Simulation summary

Formula  Space group  Method  Result
HfPtAu2  P4/mmm  r²SCAN  conventional cell volume 70.78 Å³; number of formula units Z 1
InAl4N2P3  R3m  r²SCAN  conventional cell volume (hexagonal axes) 516.3 Å³; number of formula units Z 3; volume per atom 17.21 Å³
ErI2Br  C2/m  r²SCAN+rVV10  conventional cell volume (16 atoms) 633.0 Å³
KNaLi₂Mg₂Si₂S₈  #81  r²SCAN+rVV10  conventional cell volume 337.0 Å³; number of formula units Z 1; volume per atom 21.06 Å³
Nb2CN  R-3m  GGA-PBEsol  conventional cell volume (hexagonal axes) 129.9 Å³; number of atoms in the cell 12
copper (Cu)  #225  GGA-PBE  conventional cell volume (4 atoms) 48.33 Å³
Ba₃Ho₂P₄S₁₆  #60  BEEF-vdW  conventional cell volume (100 atoms) 2609 Å³
CaMgLa₂  #225  r²SCAN+SOC  conventional cell volume 560.8 Å³; number of formula units Z 4
KScZr₂O₆  #123  SevenNet-l3i5 (machine-learned potential)  conventional cell volume (Z = 1) 140.3 Å³
CuCoPtPd  #47  EAM (force field)  conventional cell volume (4 atoms) 51.80 Å³; volume per atom 12.95 Å³
AgCd₂GaS₄  #6  DFT-LDA  conventional cell volume (8 atoms) 179.3 Å³
BaCu₁₄O₈  #152  r²SCAN+U  conventional cell volume (Z = 3) 968.8 Å³
Cs₂NiO₂  #139  GGA-PBEsol  conventional cell volume 253.8 Å³; number of formula units Z 2; volume per atom 25.38 Å³
NaAgTe  Pnma  r²SCAN+rVV10  conventional cell volume (12 atoms) 296.0 Å³; volume per atom 24.67 Å³
TaNbS4  R3m  optB86b-vdW  conventional cell volume (hexagonal axes) 343.0 Å³; number of formula units Z 3
SbTeS4  P2/m  rev-vdW-DF2  conventional cell volume 144.2 Å³; number of formula units Z 1; volume per atom 24.03 Å³